First-principles data

Cr3Ir3SiP2 in Amm2, no. 38 / DFT (PBE) / mass per unit volume: 11.03 g/cm^3 / atomisation energy per atom: 5.57 eV atom⁻¹ / D(EF): 0.40 per eV per atom
La2HgBi4 in I-4m2, no. 119, non-spin-polarized / r2SCAN meta-GGA / mass per unit volume: 9.62 g/cm^3 / atomisation energy per atom: 3.22 eV atom⁻¹ / D(EF): 0.38 per eV per atom
ZrPt3 in P63/mmc, no. 194 / DFT (PBEsol) / mass per unit volume: 17.57 g/cm^3 / average nearest-neighbor distance: 2.794 Å / lattice constant a: 5.655 Å / lattice constant c: 4.617 Å / mean bond length between the Pt site and its 12 nearest neighbours: 2.825 Å
lanthanum oxyhydroxide in P63mc, no. 186 / r2SCAN+D4 / mass per unit volume: 5.76 g/cm^3 / energy above the convex hull of competing phases: 126 meV atom⁻¹; vs measured: LaO(OH) (monoclinic, P21/m): density 5360 kg/m³, or 5.36 g/cm³
Ag2CdBr4 in I-4, no. 82 / r2SCAN+rVV10 / mass per unit volume: 5.12 g/cm^3 / atomisation energy per atom: 2.57 eV atom⁻¹
manganese(III) phosphate in C2/c, no. 15 / r2SCAN+U+rVV10 / mass per unit volume: 3.84 g/cm^3; vs measured: MnPO4 (purpurite, Pnma): density 3.4 g/cm³
KCuSe in P63/mmc, no. 194 / r2SCAN meta-GGA / mass per unit volume: 4.18 g/cm^3 / atomisation energy per atom: 3.23 eV atom⁻¹
Lu2Ni2In in P4/mbm, no. 127 / r2SCAN meta-GGA / mass per unit volume: 10.42 g/cm^3 / energy above the convex hull of competing phases: 28 meV atom⁻¹ / atomisation energy per atom: 4.60 eV atom⁻¹ / D(EF): 0.53 per eV per atom
Ca2Ni3O8 in R-3m / r2SCAN+rVV10 / mass per unit volume: 4.44 g/cm^3 / atomisation energy per atom: 4.94 eV atom⁻¹
fergusonite yttrium niobate in C2/c, no. 15 / DFT (PBE) / mass per unit volume: 5.40 g/cm^3 / atomisation energy per atom: 7.12 eV atom⁻¹; vs measured: density 5.57 g/cm³ (β-fergusonite, calculated from cell)
CsBrCl2 in R-3m / DFT (PBE) / mass per unit volume: 3.23 g/cm^3 / energy above the convex hull of competing phases: -48 meV atom⁻¹ / atomisation energy per atom: 2.36 eV atom⁻¹
CsNiO2 in I-42d, no. 122 / r2SCAN meta-GGA / mass per unit volume: 5.30 g/cm^3 / atomisation energy per atom: 3.99 eV atom⁻¹
La2NiVO6 in P21/c, no. 14 / r2SCAN meta-GGA / mass per unit volume: 6.77 g/cm^3 / energy above the convex hull of competing phases: 23 meV atom⁻¹ / atomisation energy per atom: 6.41 eV atom⁻¹
Li2ReAl in P4/nmm, no. 129 / r2SCAN meta-GGA / mass per unit volume: 5.75 g/cm^3 / energy above the convex hull of competing phases: 31 meV atom⁻¹ / atomisation energy per atom: 3.72 eV atom⁻¹ / D(EF): 0.37 per eV per atom
rubidium periodate in I41/a, no. 88 / rev-vdW-DF2 / mass per unit volume: 4.02 g/cm^3 / energy above the convex hull of competing phases: 119 meV atom⁻¹; vs measured: density 3.918 g/cm³ (tetragonal H0_4)
potassium metagallate in I-42d, no. 122 / r2SCAN+U / mass per unit volume: 3.88 g/cm^3; vs measured: KGaO2 (Pbca): density 3.78 g/cm³